DFT results

Formula & Space group & System & Functional & Result \\
\hline
KVO$_{2}$ & No. 12 & - & r2SCAN+U & magnetic moment 0.00 μB per atom \\
La$_{8}$CoRh$_{2}$Cu & No. 10 & - & r²SCAN & principal component of the electric field gradient at the copper site 5.21 ×10²¹ V/m²; (V$_{xx}$ − V$_{yy}$)/V$_{zz}$ at the Cu site 0.95; size of the Cu NMR quadrupolar coupling C$_{Q}$ 27.7 MHz; highest Cu NQR frequency 15.8 MHz \\
Ge$_{4}$TeSe$_{3}$ (10$\bar{1}$4) & No. 160 & - & r2SCAN+rVV10 & surface energy σ 0.33 J/m^2 \\
ScAgGaSn & Pmmm & - & PBEsol & lowest zone-centre optic mode frequency (negative when imaginary) 69.13 cm-1; electron-phonon coupling constant λ 0.371; 300 K electron mean free path 9.935 nm \\
PrV$_{2}$O$_{6}$(IO$_{3}$) & No. 57 & at 600 K & r²SCAN & lattice thermal conductivity along the a axis 1.1 W/mK; κ$_{lat}$ (b axis) 0.91 W/mK; κ$_{L}$,c 2.0 W/mK \\
InVO4 & Cmcm & - & r²SCAN & lowest zone-centre optic mode frequency (negative when imaginary) 107.7 cm-1; mean κ$_{lat}$ (T = 300 K) 11.79 W/mK; directionally averaged lattice thermal conductivity at 300 K without isotope scattering 11.81 W/mK \\
Ba$_{2}$Nb$_{2}$O$_{7}$ & No. 12 & -1.5% uniaxial strain along [010] & G0W0+BSE & binding energy of the first direct exciton 1.677 eV; lowest optically allowed excitonic transition energy 4.312 eV; refractive index at λ = 589 nm from the Bethe–Salpeter equation 1.903 \\
C$_{20}$H$_{14}$Cl$_{2}$ & No. 14 & - & r2SCAN+rVV10 & electron effective mass 3.30 m_e \\